DFT results

LaTi2AlO6 [Pmn21]
functional: DFT-r2SCAN
unit cell volume (20 atoms): 226.6 Å³

orthorhombic InAl2NAs2 [Imm2, orthorhombic]
functional: PET-OMat-S (machine-learned potential)
unit cell volume: 243.0 Å³
number of atoms in the cell: 12